Simulation summary

F-43m CdS(110) on P21/c As2Se3(010) by r2SCAN+rVV10 → ideal work of separation 0.37 J m⁻², shortest distance across the interface 3.26 Å, interface dipole 0.46 eV
Y$_5$ZrIn$_6$ in #12 by r2SCAN meta-GGA → magnetic moment 0.0 μB per atom
Ba$_2$CoAgC in #123 by MACE-MPA-0 (machine-learned potential) → second-order elastic constant C$_{44}$ 6.38 GPa, Poisson's ratio (Voigt–Reuss–Hill average) 0.325, speed of sound (longitudinal, polycrystalline) 3.374 km s⁻¹, polycrystalline transverse sound velocity 1.718 km s⁻¹, Debye temperature from elastic wave velocities 194.4 K
ScNi$_2$Zn in #123, lattice fixed to that of TiNi$_2$Zn by DFT (PBEsol) → theoretical electronic band gap 0.0 eV
Pd$_5$AgAu$_6$ in #65 by r2SCAN meta-GGA → Im ε$_{inter}$ at ħω = 3 eV 12, Im ε$_{inter}$ at ħω = 5 eV 5.0
Sc$_2$(CN$_2$)$_3$ in #167, N$_{\mathrm{i}}$ center, assuming phase equilibrium with the bulk decomposition products by r2SCAN with HSE06 band edges → formation energy E$_f$ of the defect with charge +1 for a Fermi level at the top of the valence band 0.99 eV, formation energy E$_f$ of the defect with charge 0 for a Fermi level at the top of the valence band 4.10 eV, formation energy E$_f$ of the defect with charge -1 for a Fermi level at the top of the valence band 5.99 eV, formation energy E$_f$ of the defect with charge -2 for a Fermi level at the top of the valence band 9.53 eV, formation energy E$_f$ of the defect with charge -3 for a Fermi level at the top of the valence band 12.16 eV
zinc-blende Si$_{0.5}$Ge$_{0.5}$, Se$_{\mathrm{Ge}}$ center, 1 out of 27 by WC (remark: doubtful: it includes the strain energy of another functional's geometry) → substitution energy 1.1 eV
Cd3BeTe4 in P-43m, Be vacancy by HSE06 hybrid DFT → (2+/0) CTL above the VBM 0.27 eV, (2+/0) CTL below the CBM 1.83 eV, (0/-) CTL above the VBM 0.43 eV, (0/-) CTL below the CBM 1.67 eV, (-/2-) CTL above the VBM 0.48 eV, (-/2-) CTL below the CBM 1.62 eV
rhombohedral LaAlO3 in R-3c, La vacancy by HSE06 hybrid DFT → emission bandwidth at 300 K for electron capture by a center of charge -2 0.72 eV
C$_5$FeO$_5$ in #15, biaxially strained by +2% in the (001) plane, cell otherwise fixed by vdW-DF-cx → theoretical electronic band gap 3.7 eV
Ga$_8$BiAs$_7$ in #216, (100) slab, terminated by a half-occupied layer of Ga over 4 As, 4 Ga and BiAs$_3$, from the bulk band edges by HSE06 hybrid DFT → CBM depth below vacuum 4.1 eV
Na$_2$NbSe$_3$ in #193, double counting: following, kelvin: 600 by r2SCAN+DMFT at 600 K, paramagnetic → DMFT spectral gap in the paramagnetic state 0.0 eV, largest screened local moment along one axis from paramagnetic DMFT 0.66 Bohr magnetons, largest unscreened (instantaneous) local moment along one axis within DMFT 1.71 Bohr magnetons
YRuGa$_2$ in #11 by r2SCAN meta-GGA → formation enthalpy -0.6 eV per atom
EuPa$_2$O$_6$ in #164 by r2SCAN meta-GGA → absolute local spin moment on Eu including SOC 6.40 Bohr magnetons, total spin moment (SOC included) 6.82 μB per formula unit
CaHfSi$_2$O$_7$ in #5 by r2SCAN meta-GGA → electron–LO-phonon coupling constant α$_e$ 2.88, electron polaron binding energy 194 meV, electron polaron effective mass 1.2 m_0, effective LO phonon energy ħω_LO 64 meV
C$_{15}$H$_{16}$N$_2$S in #2 by r2SCAN+rVV10 → mean atomic volume 9 Å^3/atom
KAgSe in #129 by r2SCAN+rVV10 → modulus of elasticity in shear 15 GPa, elastic modulus 40 GPa
GdSi on SiGe(001) by r2SCAN meta-GGA → interfacial energy σ 0.686 J m⁻²
BaIn$_2$Te$_4$ in #66 by r2SCAN+rVV10 → modulus of elasticity in shear 14 GPa, elastic modulus 36 GPa
FeRh$_3$Ir$_6$ in #11 by r2SCAN meta-GGA → absolute local spin moment on Fe including SOC 3.08 Bohr magnetons
NbRhTe$_5$ in #63 by r2SCAN+rVV10 → DOS at E$_F$ with SOC 0.39 per eV per atom
ordered AgGaSe$_{0.5}$S$_{1.5}$ in #5 by r2SCAN meta-GGA → refractive index n for polarisation along θ = 82° from z, φ = 0° from x 2.523, index of refraction for b-polarized light 2.569, refractive index n for polarisation along θ = 8° from z, φ = 180° from x 2.597
Y$_2$AgAl in #123 by r2SCAN meta-GGA → Fermi-level density of states 0.77 per eV per atom
EuHgSnS$_4$ in #40 by r2SCAN+rVV10 → first-neighbor distance r(Sn–S) 2.37 Å, first-neighbor distance r(Hg–S) 2.45 Å, first-neighbor distance r(Eu–S) 3.00 Å